[r²SCAN] Sr2PtN2 (space group I4/mmm): total magnetic moment per formula unit = 0.00 μB
[r²SCAN] ScNbCN (space group R3m): net magnetic moment = 0.00 μB/formula unit
[r²SCAN] Fe2Ir2SiTi2Zn (space group R-3m): magnetic moment per formula unit = 0.00 μB
[SOGGA] Co3Zn (space group P4/mmm): magnetic moment = 4.31 μB/formula unit
[r²SCAN] Ba2TiSiP4 (space group Fddd): total spin moment per formula unit = 0.00 μB
[PBEsol] Fe4PdV (space group F-43m) (remark: doubtful): magnetic moment = 5.75 μB/formula unit
[PBEsol] Cu8Co (space group I4/mmm) (remark: other calculations of this phase find no net moment): magnetic moment = 1.02 μB per formula unit
[PBE] Co2FeGa2 (space group Pmma) (remark: another spin order may be lower): magnetic moment = 4.12 μB per formula unit
[r²SCAN] AlLi3Se3 (space group P1): magnetic moment per formula unit = 0.00 μB
[r²SCAN] IrNbNi (space group Pnma): magnetic moment = 0.00 μB/formula unit
[r²SCAN] InO4Ta (space group Cmmm): magnetic moment = 0.00 μB/formula unit
[r²SCAN] AcBrTe (space group P21/c): magnetic moment = 0.00 μB/formula unit
[r²SCAN] As6KNaSi3Sn (space group P-1): magnetic moment per formula unit = 0.00 μB
[r2SCAN+U+rVV10] CdMnH2F8 (space group C2/m): total magnetic moment per formula unit = 3.0 μB
[BEEF-vdW] O7Ti4 (space group P-1) (remark: in its own antiferromagnetic order): magnetic moment = 0.00 μB/formula unit
[PBEsol] FeMoNbW (space group Imm2) (remark: another spin order may be lower): net magnetic moment = 1.00 μB per formula unit
[r²SCAN] B2CoIr (space group P-6m2): magnetic moment per formula unit = 0.00 μB
[r²SCAN] Mo2GaN (space group P-6m2): magnetic moment per formula unit = 0.00 μB
[r2SCAN+rVV10] IO5Sm (space group C2/c) (remark: 4f moments left out): net magnetic moment = 0.00 μB per formula unit
[r²SCAN] Ge2LiO6Tl (space group P-31c): net magnetic moment = 0.00 μB per formula unit
[PBEsol+SOC] AgCo2Cu2In (space group P-6m2) (remark: another spin order may be lower): magnetic moment = 2.74 μB per formula unit
[PBEsol] rocksalt NSc: net moment m per formula unit = 0.00 μ_B
[PBEsol] UAuSn (space group P63/mmc) (remark: other calculations of this phase find no net moment): total spin moment per formula unit = 2.74 μB
[r²SCAN] B2CoLu (space group Pnma): magnetic moment per formula unit = 0.00 μB
[PBEsol+D3] Al2CuO4 spinel: net moment m per formula unit = 0.99 μ_B
[r2SCAN+rVV10] HgIn9Na7Se18 (space group P312): magnetic moment per formula unit = 0.00 μB
[r2SCANh] Ag40ScSb7S32 (space group Cm): magnetic moment = 0.00 μB/formula unit
[r²SCAN] CoPd8 (space group I4/mmm): total magnetic moment = 5.09 μB per formula unit
[r²SCAN] Co2GaInMn2Ni2 (space group P-4m2): total magnetic moment per formula unit = 10.26 μB
[r²SCAN] Fe3MnSi4 (space group R3): net magnetic moment = 5.16 μB/formula unit
[PBEsol] AsClFe2 (space group P4mm) (remark: another spin order may be lower): magnetic moment = 4.66 μB per formula unit
[r2SCAN+rVV10] Cs2ZrI3Cl3 (space group R3m): net magnetic moment = 0.00 μB per formula unit